When ScCdNi4 [F-43m] is calculated with r2SCAN meta-GGA, the density is 8.242 g/cm³, the nearest-neighbor distance averaged over all atoms is 2.540 Å, the lattice parameter a is 6.811 Å and the average Cd-site bond length (16 nearest neighbors) is 2.854 Å.
When holes in Cu2SiO3 [Cmc21] is calculated with HSE06 with spin–orbit coupling, the peak relaxation-time-normalized power factor at room temperature with S at least 100 μV K⁻¹ in absolute value is 11 ×10¹⁰ W/(m K² s).
When C20H22Cl2CuN2O2 [P-1] is calculated with r2SCAN+rVV10, the V/N is 9 Å3/atom.
When a neutral native sulfur interstitial in Cd2ZnS3 [Pmn21] (24-atom supercell) is calculated with DD-r2SCANH, the calculated maximum gap around the Fermi energy is 2.354 eV and the calculated energy gap between occupied and unoccupied states is 2.354 eV.
When Ba3InSn2O9 [P-3m1] is calculated with HSE06 hybrid DFT, the calculated bandgap Eg for a single spin orientation is 3.36 eV.
We ran r2SCAN+rVV10 on C24H28Nd2O26 [P-1] and found that its bulk modulus K is 32 GPa.
We ran r2SCAN meta-GGA on Pd7Au3Zn2 [Fmmm] and found that its ε2 at 0.5 eV excluding the intraband (Drude) term is 74, its ε2 at 0.75 eV excluding the intraband (Drude) term is 44, its ε2 at 1 eV excluding the intraband (Drude) term is 33, its ε2 at 1.25 eV excluding the intraband (Drude) term is 26, its ε2 at 1.5 eV excluding the intraband (Drude) term is 21 and its ε2 at 2 eV excluding the intraband (Drude) term is 17.
When a LiYSiO4(12-1) slab [P21/c] (O termination above O and 2 O, from the bulk band edges) is calculated with r2SCAN meta-GGA, the surface ionization potential is 7.5 eV.
When Hf6MoAl [I4/mmm] is calculated with r2SCAN meta-GGA, the calculated bandgap energy is 0.0 eV.
We ran r2SCAN meta-GGA on Pd3(AsO4)2 [P-1] and found that its energy separation ΔE to the next valence band is 0.26 eV.
We ran r2SCAN meta-GGA on YMg3Cu8 [R3m] and found that its average Bader volume per Y atom is 15.2 Å^3, its average Bader volume per Mg atom is 6.4 Å^3 and its average Bader volume per Cu atom is 17.8 Å^3.
When Ge44Se36Ga20 glass is calculated with r2SCAN+rVV10 (remark: a learned potential made the glass), the vibrational specific heat (harmonic, T = 100 K) is 0.222 J/g·K, the vibrational specific heat (harmonic, T = 150 K) is 0.272 J/g·K, the vibrational specific heat (harmonic, T = 200 K) is 0.297 J/g·K, the vibrational specific heat (harmonic, T = 250 K) is 0.309 J/g·K, the vibrational specific heat (harmonic, T = 300 K) is 0.317 J/g·K and the vibrational specific heat (harmonic, T = 400 K) is 0.325 J/g·K.
When Hf2MnPt9 [P4/mmm] is calculated with r2SCAN meta-GGA (remark: metallic, and in good metals electrons carry most of the heat), the B/G ratio is 2.41, the speed of sound (longitudinal) is 4.42 km s⁻¹, the transverse sound velocity is 2.29 km s⁻¹, the Debye sound velocity vD is 2.56 km s⁻¹, the characteristic Debye temperature Θ is 304 K and the minimum lattice contribution to the thermal conductivity is 0.80 W m⁻¹ K⁻¹.
When Heusler Ru2FeSi is calculated with DFT (PBEsol), the bulk modulus K is 266 GPa.
We ran r2SCAN meta-GGA on Ca2PdF6 [Cmce] (300 K) and found that its heat-carrier mean free path (median) is 21 nm, its v_median of heat-carrying phonons is 2.7 km s⁻¹ and its median lifetime of the phonons responsible for heat conduction is 6.8 ps.
When In6PSb5 [C222] (at 0.5 GPa) is calculated with r2SCAN meta-GGA (remark: without LO-TO splitting), the highest phonon wavenumber at q = 0 (without LO–TO splitting) is 290 cm⁻¹.
We ran r2SCAN meta-GGA on Sr3Ta6Si4O26 [P-62m] and found that its density of states effective mass for electrons is 4.0 m_e, its conduction band effective density of states Nc at room temperature is 2e+20 cm^-3, its energy separation between the two lowest conduction bands is 0.26 eV, its effective mass of a hole (m*h) is 13 m_e, its density of states effective mass of holes is 17 m_e and its 300 K effective density of valence-band states NV is 1.8e+21 cm^-3.
We ran HSE06 hybrid DFT on Zr2RuIn [P4/mmm] (lattice fixed to that of Zr2FeIn) (remark: doubtful: it relaxed to a cell whose proportions differ from the given one's by over 8%) and found that its lowest optical phonon frequency at Γ (imaginary shown as negative) is 96.90 cm⁻¹.
We ran DFT (PBEsol) on TaPd2Ni [I4/mmm] and found that its c13 is 180.9 GPa, its c33 is 366.0 GPa, its c44 is 123.6 GPa, its polycrystalline Poisson's ratio ν (Hill average) is 0.312, its longitudinal acoustic velocity (polycrystalline average) is 5.319 km s⁻¹ and its aggregate shear-wave velocity VS is 2.778 km s⁻¹.
When Mo [Pm-3n] is calculated with r2SCAN meta-GGA, the elastic constant C11 is 510 GPa, the elastic constant C12 is 146 GPa and the elastic constant C44 is 69.9 GPa.
When stannite CuZn2InS4 is calculated with r2SCAN meta-GGA, the ε(0) is 10.
We ran r2SCAN+U on Pb4MnSb3O13 [Cm] and found that its avg. Bader charge (Pb) is 1.39 e, its avg. Bader charge (Mn) is 1.90 e, its avg. Bader charge (Sb) is 3.08 e and its avg. Bader charge (O) is -1.29 e.
When CaBi2Te4 [R-3m] is calculated with r2SCAN+rVV10, the κL along a at room temperature (BTE, r2SCAN) is 2.74 W m⁻¹ K⁻¹, the r2SCAN lattice thermal conductivity κL in the b direction at room temperature from the phonon Boltzmann equation is 2.74 W m⁻¹ K⁻¹, the lattice thermal conductivity κL in the c direction at room temperature from the phonon BTE with the r2SCAN functional is 0.84 W m⁻¹ K⁻¹, the mean free path above which phonons carry half of the heat at room temperature (Boltzmann transport, r²SCAN) is 28.2 nm, the fractional four-phonon contribution to the inverse lifetime of heat-carrying phonons at room temperature from Boltzmann transport theory at the r2SCAN level is 9.1 % and the maximum directional lattice thermal conductivity at room temperature from the Boltzmann transport equation with r2SCAN is 2.74 W m⁻¹ K⁻¹.
When CsLaZnTe3 [Cmcm] (300 K) is calculated with r2SCAN+rVV10, the 3rd-order/2nd-order force ratio in percent for thermal displacements with classical statistics is 22, the 4ph percentage of the scattering rate of heat-carrying modes is 12 and the off-diagonal contribution to lattice thermal conductivity in percent is 11.